Calculated properties

According to r2SCAN+D3(BJ), ZrSnSe2Te2 in C2/m has a unit-cell volume (Z = 2) of 340.2 Å³.